Formula; Space group; Case; Method; Remark; Result
CuLaMg; No. 189; -; HSEsol+SOC; -; electronic DOS in a window of about ±0.2 eV centered on the Fermi energy 0.646 states/eV per atom
HfGeW2Si2; Amm2; -; DFT (PBEsol); -; electronic DOS in a window of about ±0.2 eV centered on the Fermi energy 0.456 states/eV per atom
Ag2Al3Ni; No. 156; -; DFT (r2SCAN); doubtful; electronic DOS in a window of about ±0.2 eV centered on the Fermi energy 0.341 states/eV per atom
AuCu3Li2; No. 123; lattice parameters set to Pd2AuCu3 values; hybrid DFT (HSE06); -; electronic DOS in a window of about ±0.2 eV centered on the Fermi energy 0.266 states/eV per atom
La4ScY4; No. 139; -; hybrid DFT (HSE06); -; electronic DOS in a window of about ±0.2 eV centered on the Fermi energy 1.315 states/eV per atom
As2InZn; No. 10; lattice parameters set to InAuAs2 values; BEEF-vdW; -; "electronic DOS in a window of about ±0.2 eV centered on the Fermi energy 0.473 states/eV per atom; average vF 6.551 10⁵ m/s"
YMnFeSi2; I-4m2; (100) surface, 5.8 Å film; hybrid DFT (HSE06); -; "electronic DOS in a window of about ±0.2 eV centered on the Fermi energy 0.257 states/eV per atom; degree of spin polarisation around EF 37.97 %; highest spin moment of any atom 3.639 μ_B"
ScSi2 (scandium disilicide); No. 225; -; DFT (PBEsol); -; "electronic DOS in a window of about ±0.2 eV centered on the Fermi energy 0.495 states/eV per atom; average vF 7.585 10⁵ m/s; ΔE (vs. Cmcm phase) 660.5 meV atom⁻¹"
NbSb2Sn2Zr; No. 99; -; MS-PBEl; -; electronic DOS in a window of about ±0.2 eV centered on the Fermi energy 0.312 states/eV per atom
Ru3RhPt2; P3m1; (11-20) surface, 8.1 Å film; r2SCAN+D3(BJ); -; electronic DOS in a window of about ±0.2 eV centered on the Fermi energy 1.431 states/eV per atom
Mo4IrCoSi2; P-4m2; -; DFT (r2SCAN); -; "electronic DOS in a window of about ±0.2 eV centered on the Fermi energy 0.527 states/eV per atom; degree of spin polarisation around EF 64.78 %; highest spin moment of any atom 1.464 μ_B; atomic orbital magnetic moment (most magnetic element) 0.031 μ_B"
Se2SrTe; No. 99; -; DFT (LDA); doubtful: the k-mesh, or the interpolation on it, may be too coarse; electronic DOS in a window of about ±0.2 eV centered on the Fermi energy 0.027 states/eV per atom